{"compound": "orthorhombic MgB₂C₂", "space_group": "Pnnm, No. 58", "method": "r2SCAN + spin-orbit coupling", "electrical conductivity per relaxation time σ/τ of the undoped material at 900 K [×10¹⁸ per Ω m s]": 0.00061}
{"compound": "perovskite NiLiH₃", "method": "HSE06 + spin-orbit coupling", "electrical conductivity per relaxation time σ/τ of the undoped material at 300 K [×10¹⁸ per Ω m s]": 920, "electrical conductivity per relaxation time σ/τ of the undoped material at 600 K [×10¹⁸ per Ω m s]": 920, "electrical conductivity per relaxation time σ/τ of the undoped material at 900 K [×10¹⁸ per Ω m s]": 920}